First-principles data

crystal; space group; system; method; remark; result
AgHfZn; P-6m2; -; hybrid DFT (HSE06); doubtful: it includes the strain energy of another functional's geometry; formation enthalpy -0.04 eV/atom
AlIn3Mo2Sc; Fmm2; -; hybrid DFT (HSE06); -; electronic density of states near the Fermi level (within about 0.4 eV) 0.410 states/eV per atom
AlCu2GaSe4; I-4; -; PET-OMAD-S (machine-learned potential); -; formation enthalpy -0.52 eV/atom
Cm5O4(SeO3)2Cl3; C2/m; -; DFT (r2SCAN); -; total moment μ_tot 0.00 μB per formula unit
Pt3Rb2Se6U; Fmmm; -; r²SCAN+rVV10; -; magnetization 0.071 T
CsO8PdS2; P-1; -; DFT (r2SCAN); -; "mean Cs Bader volume 34.6 Å³; mean Pd Bader volume 18.4 Å³; mean S Bader volume 3.7 Å³; mean O Bader volume 16.2 Å³"
AlGa3InSb5; Imm2; -; PET-OMat-S (machine-learned potential); -; "minimum optical phonon frequency ω_min at the Γ point (imaginary modes negative) 38.28 1/cm; lattice thermal conductivity (κxx + κyy + κzz)/3 at room temperature 10.53 W/mK; mean κ_lat of the monoisotopic crystal at room temperature 10.62 W/mK"
Co3NiRu4; Im-3m; lattice parameters set to Co3NiMn4 values; HSEsol; -; theoretical Eg 0.00 eV
AgSnTe2; Pmmn; -; r²SCAN+rVV10; -; formation enthalpy -0.19 eV/atom
BaCo4P8Sr; P4/mmm; +3% equibiaxial strain in (001); DFT (r2SCAN); -; "reflectance R at λ = 589 nm 45.92 %; real refractive index (589 nm) 3.010; absorption index k at 589 nm 2.487; real refractive index (193 nm) 1.997; absorption index k at 193 nm 1.705"
gallium antimonide-I; -; zinc replacing gallium next to a missing antimony atom; DFT (r2SCAN); -; (+2/0) transition level above the valence band -0.13 eV
Bi2CuLa; P4/nmm; -; r²SCAN+rVV10; -; "La-site Vzz -0.48 ×10²¹ V/m²; asymmetry parameter η of the La EFG tensor 0.00; La quadrupolar coupling magnitude 2.40 MHz; maximum lanthanum nuclear quadrupole resonance (NQR) frequency 0.515 MHz; Cu-site Vzz 0.07 ×10²¹ V/m²; asymmetry parameter η of the Cu EFG tensor 0.00"